Computed values

A Mg-for-Ga substitution in chalcopyrite GaAlAs2 was studied in HSE06, where its transition level above valence band (0/-1) equals 0.05 eV and its transition level below conduction band (0/-1) equals 2.03 eV.
Within HSE06, Si vacancy in Zn2GeSiN4 (P21) (remark: further charges may be stable) is found to have a transition level above valence band (+2/+1) of 1.44 eV, a transition level below conduction band (+2/+1) of 2.72 eV, a transition level above valence band (+1/0) of 2.14 eV and a transition level below conduction band (+1/0) of 2.02 eV.
P at an interstitial site in h-boron nitride (P63/mmc) was studied in HSE06, where its transition level above valence band (+2/+1) equals 0.35 eV, its transition level below conduction band (+2/+1) equals 5.17 eV, its transition level above valence band (+1/0) equals 1.84 eV, its transition level below conduction band (+1/0) equals 3.68 eV, its transition level above valence band (0/-1) equals 2.79 eV and its transition level below conduction band (0/-1) equals 2.72 eV.
A C monovacancy in C10H8Dy2N4O14S (C2/c) (on the 8f position with (x, y, z) = (0.08, 0.48, 0.09)) was studied in HSE06 (remark: 4f levels left out), where its transition level above valence band (+1/0) equals 0.30 eV, its transition level below conduction band (+1/0) equals 4.22 eV, its transition level above valence band (0/-1) equals 3.48 eV and its transition level below conduction band (0/-1) equals 1.03 eV.
Within HSE06, a Fe-for-Ga substitution adjacent to a Zn-for-Ga substitution in wurtzite gallium nitride is found to have a transition level above valence band (0/-1) of 0.66 eV and a transition level below conduction band (0/-1) of 2.54 eV.
Within r2SCAN with HSE06 band edges, a Mo-for-Nb substitution in barium metaniobate (BaNb2O6) (Pbam) is found to have a transition level above valence band (+1/0) of 3.15 eV, a transition level below conduction band (+1/0) of 0.93 eV, a transition level above valence band (0/-1) of 3.28 eV and a transition level below conduction band (0/-1) of 0.80 eV.
A Mg-for-Hf substitution adjacent to a Sc-for-Hf substitution in monoclinic hafnium oxide (P21/c) was studied in PBE0, where its transition level above valence band (0/-1) equals 1.37 eV and its transition level above valence band (-1/-3) equals 2.03 eV.
A Cl monovacancy in C11H16Cl3N5Pd (P-1) (Wyckoff position 2i (0.33, 0.46, 0.28)) was studied in HSE06, where its transition level above valence band (+1/0) equals 1.28 eV, its transition level below conduction band (+1/0) equals 2.59 eV, its transition level above valence band (0/-1) equals 2.75 eV and its transition level below conduction band (0/-1) equals 1.12 eV.
A Ti-for-W substitution in 2H-tungsten diselenide was studied in HSE06, where its transition level above valence band (0/-1) equals 0.18 eV, its transition level below conduction band (0/-1) equals 1.27 eV, its transition level above valence band (-1/-2) equals 0.65 eV and its transition level below conduction band (-1/-2) equals 0.80 eV.
An O-for-As substitution in CdAlAsSe (R3m) was studied in HSE06, where its transition level above valence band (+1/-1) equals 1.20 eV and its transition level below conduction band (+1/-1) equals 0.80 eV.
Within HSE06, a P monovacancy in ZnSiAsP (I212121) is found to have a transition level above valence band (+1/0) of 0.70 eV, a transition level below conduction band (+1/0) of 1.11 eV, a transition level above valence band (0/-1) of 0.98 eV and a transition level below conduction band (0/-1) of 0.84 eV.
A N-for-S substitution in LiTlS (P4/nmm) was studied in r2SCAN+rVV10 with HSE06 band edges, where its transition level above valence band (+3/+2) equals 0.43 eV, its transition level below conduction band (+3/+2) equals 1.08 eV, its transition level above valence band (0/-1) equals 0.87 eV and its transition level below conduction band (0/-1) equals 0.64 eV.
A Na-for-Ca substitution adjacent to an Y-for-Ca substitution in alpha-calcium fluoride was studied in HSE06, where its transition level above valence band (+1/0) equals 0.84 eV and its transition level below conduction band (+1/0) equals 8.61 eV.
Within HSE06, Cl on O's site in ZnSb2O6 (P42/mnm) (site 4f at 0.31 0.31 0) is found to have a transition level above valence band (+1/0) of 2.74 eV and a transition level below conduction band (+1/0) of 0.03 eV.
Within HSE06, interstitial Ru in amorphous ZrO2 (mean over sites) (remark: this method failed its lab check; a learned potential made the glass) is found to have a transition level above valence band (+1/0) of 3.54 eV, a transition level below conduction band (+1/0) of 1.67 eV, a transition level above valence band (+2/0) of 3.46 eV and a transition level below conduction band (+2/0) of 1.75 eV.
A Nb interstitial in cation-ordered rock-salt lithium orthoniobate was studied in HSE06, where its transition level above valence band (+2/0) equals 4.19 eV, its transition level below conduction band (+2/0) equals 1.45 eV, its transition level above valence band (0/-1) equals 4.44 eV and its transition level below conduction band (0/-1) equals 1.20 eV.
Within DD-RSH-CAM, a Mg-for-Sc substitution in BiScO4 (Cmmm) (remark: further charges may be stable) is found to have a transition level above valence band (0/-1) of 1.68 eV and a transition level below conduction band (0/-1) of 0.98 eV.
Within HSE06, a Hf-for-Al substitution adjacent to an Al monovacancy in 2H-aluminum nitride is found to have a transition level above valence band (-1/-2) of 2.43 eV and a transition level below conduction band (-1/-2) of 3.17 eV.
Interstitial O in Li3BO3 (P21/c) was studied in HSE06, where its transition level above valence band (+1/0) equals 0.35 eV, its transition level below conduction band (+1/0) equals 6.92 eV, its transition level above valence band (0/-2) equals 3.18 eV and its transition level below conduction band (0/-2) equals 4.09 eV.
Mg on Cu's site in AgCuIn2S4 (I-42m) was studied in HSE06 (remark: further charges may be stable), where its transition level above valence band (+1/0) equals 1.07 eV and its transition level below conduction band (+1/0) equals 0.01 eV.
Within r2SCAN, an As-for-Si substitution adjacent to a Zr-for-Si substitution in low quartz (silica) (remark: the host may rearrange around As_Si–Zr_Si(-1)) is found to have a transition level above valence band (+1/-1) of 3.08 eV.
Within r2SCAN+rVV10 with HSE06 band edges, Mg on In's site in ZnIn2Te3Se (P1) (site 1a at 0.48 0.52 1.0) is found to have a transition level above valence band (0/-1) of 0.04 eV and a transition level below conduction band (0/-1) of 1.60 eV.
P at an interstitial site in corundum (alumina) was studied in r2SCAN with HSE06 band edges, where its transition level above valence band (+3/+1) equals 4.32 eV and its transition level below conduction band (+3/+1) equals 3.77 eV.
A vanadium-for-Te substitution in a-O66.67Te33.33 (arithmetic mean over sites) was studied in r2SCAN (remark: the same calculation in HSE06 failed its lab check; a learned potential made the glass), where its transition level above valence band (+1/0) equals 1.70 eV, its transition level above valence band (0/-1) equals 2.00 eV, its transition level above valence band (-1/-2) equals 2.40 eV and its transition level above valence band (0/-2) equals 2.20 eV.